First-principles data

formula; space group; case; functional; remark; result
tetragonal Pd1 Se1; P4_2/mbc; sulfur atom occupying a selenium lattice site (SSe), at (0.4, 0.9, 0.25), Wyckoff 8g, synthesis conditions most conducive to this defect; r2SCAN with HSE06 band edges; -; defect formation enthalpy with the Fermi energy at midgap 0.05 eV
TaNb2Ir; P42/mmc; (001) surface, ending in half a plane of Ta over Nb2Ir; DFT-r2SCAN; -; specific surface energy 2.9 J/m2
monoclinic Sc4 Se1 Te5; C2; -; DFT-HSE06; -; "average nearest-neighbor distance around Se (CN = 4) 2.751 Å; average nearest-neighbor distance around Te (CN = 4) 2.913 Å"
TiAl2 contact to 4H-SiC(000-1); -; -; r2SCAN with HSE06 band edges; this method failed its lab check; "electron Schottky barrier 1.78 eV; hole Schottky barrier 1.36 eV"